Computed values

Q: What does r2SCAN+U give for Ni3Mn(PO4)4 [Pm]?
A: The B/G is 1.22, the longitudinal sound velocity vL is 6.23 km/s, the shear sound velocity is 3.90 km/s, the average elastic wave velocity vm is 4.30 km/s, the Debye characteristic temperature is 583 K and the minimal lattice thermal conductivity (k_min) is 1.6 W/(m K).

Q: What does r²SCAN give for Zn₂Pt₉Mg [P4/mmm] (remark: metallic, and in good metals electrons carry most of the heat)?
A: The B/G is 2.86, the longitudinal sound velocity vL is 4.31 km/s, the shear sound velocity is 2.10 km/s, the average elastic wave velocity vm is 2.36 km/s, the Debye characteristic temperature is 286 K and the minimal lattice thermal conductivity (k_min) is 0.78 W/(m K).

Q: What does r²SCAN give for Co₃YGe₂ [P6/mmm] (remark: metallic, and in good metals electrons carry most of the heat)?
A: The B/G is 1.55, the longitudinal sound velocity vL is 6.22 km/s, the shear sound velocity is 3.66 km/s, the average elastic wave velocity vm is 4.06 km/s, the Debye characteristic temperature is 498 K and the minimal lattice thermal conductivity (k_min) is 1.3 W/(m K).

Task: estimate the r2SCAN+rVV10 result for ordered Sr₀.₅Ca₀.₅Bi₂ [Pm] (remark: metallic, and in good metals electrons carry most of the heat).
Answer: B/G 1.89, longitudinal sound velocity vL 2.78 km/s, shear sound velocity 1.55 km/s, average elastic wave velocity vm 1.72 km/s, Debye characteristic temperature 162 K and minimal lattice thermal conductivity (k_min) 0.32 W/(m K)

Task: estimate the r²SCAN result for Fe₃VTa₄ [Pmmm] (remark: metallic, and in good metals electrons carry most of the heat).
Answer: B/G 2.89, longitudinal sound velocity vL 4.76 km/s, shear sound velocity 2.32 km/s, average elastic wave velocity vm 2.60 km/s, Debye characteristic temperature 317 K and minimal lattice thermal conductivity (k_min) 0.88 W/(m K)

Q: What does r2SCAN+rVV10 give for InSb₃F₁₈ [P-3c1]?
A: The B/G is 1.51, the longitudinal sound velocity vL is 3.10 km/s, the shear sound velocity is 1.84 km/s, the average elastic wave velocity vm is 2.03 km/s, the Debye characteristic temperature is 255 K and the minimal lattice thermal conductivity (k_min) is 0.67 W/(m K).

Task: estimate the r²SCAN result for ScMg6Ag [P4/mmm] (remark: metallic, and in good metals electrons carry most of the heat).
Answer: B/G 1.68, longitudinal sound velocity vL 5.42 km/s, shear sound velocity 3.13 km/s, average elastic wave velocity vm 3.47 km/s, Debye characteristic temperature 373 K and minimal lattice thermal conductivity (k_min) 0.85 W/(m K)

Q: What does r²SCAN give for PtRh₂Mg₃ [Cmmm] (remark: metallic, and in good metals electrons carry most of the heat)?
A: The B/G is 2.06, the longitudinal sound velocity vL is 4.96 km/s, the shear sound velocity is 2.69 km/s, the average elastic wave velocity vm is 3.00 km/s, the Debye characteristic temperature is 363 K and the minimal lattice thermal conductivity (k_min) is 0.95 W/(m K).

Task: estimate the r²SCAN result for Pr2Pt2In [P4/mbm] (remark: metallic, and in good metals electrons carry most of the heat).
Answer: B/G 2.94, longitudinal sound velocity vL 3.57 km/s, shear sound velocity 1.73 km/s, average elastic wave velocity vm 1.94 km/s, Debye characteristic temperature 200 K and minimal lattice thermal conductivity (k_min) 0.47 W/(m K)

Task: estimate the r²SCAN result for thiospinel CuTi2S4 [Fd-3m] (remark: metallic, and in good metals electrons carry most of the heat).
Answer: B/G 2.44, longitudinal sound velocity vL 6.34 km/s, shear sound velocity 3.26 km/s, average elastic wave velocity vm 3.65 km/s, Debye characteristic temperature 417 K and minimal lattice thermal conductivity (k_min) 1.1 W/(m K)

Q: What does r²SCAN give for LaGa2Al [Amm2] (remark: metallic, and in good metals electrons carry most of the heat)?
A: The B/G is 1.53, the longitudinal sound velocity vL is 4.69 km/s, the shear sound velocity is 2.77 km/s, the average elastic wave velocity vm is 3.07 km/s, the Debye characteristic temperature is 327 K and the minimal lattice thermal conductivity (k_min) is 0.73 W/(m K).

Q: What does r²SCAN give for AgMg₂Y [Cmcm] (remark: metallic, and in good metals electrons carry most of the heat)?
A: The B/G is 3.00, the longitudinal sound velocity vL is 4.27 km/s, the shear sound velocity is 2.05 km/s, the average elastic wave velocity vm is 2.30 km/s, the Debye characteristic temperature is 240 K and the minimal lattice thermal conductivity (k_min) is 0.57 W/(m K).

Q: What does r²SCAN give for Al₄Zn₂La [Cmmm] (remark: metallic, and in good metals electrons carry most of the heat)?
A: The B/G is 2.00, the longitudinal sound velocity vL is 5.30 km/s, the shear sound velocity is 2.90 km/s, the average elastic wave velocity vm is 3.24 km/s, the Debye characteristic temperature is 363 K and the minimal lattice thermal conductivity (k_min) is 0.88 W/(m K).

Task: estimate the r²SCAN result for Al₃Ir₂NiSc₃ [P-62m] (remark: metallic, and in good metals electrons carry most of the heat).
Answer: B/G 4.40, longitudinal sound velocity vL 4.94 km/s, shear sound velocity 2.06 km/s, average elastic wave velocity vm 2.33 km/s, Debye characteristic temperature 273 K and minimal lattice thermal conductivity (k_min) 0.78 W/(m K)

Task: estimate the r²SCAN result for Ir₂Ni₃ [R-3m] (remark: metallic, and in good metals electrons carry most of the heat).
Answer: B/G 1.90, longitudinal sound velocity vL 5.45 km/s, shear sound velocity 3.03 km/s, average elastic wave velocity vm 3.38 km/s, Debye characteristic temperature 434 K and minimal lattice thermal conductivity (k_min) 1.2 W/(m K)

Task: estimate the r2SCAN+rVV10 result for InBaP [Pnma].
Answer: B/G 1.58, longitudinal sound velocity vL 3.97 km/s, shear sound velocity 2.32 km/s, average elastic wave velocity vm 2.58 km/s, Debye characteristic temperature 247 K and minimal lattice thermal conductivity (k_min) 0.50 W/(m K)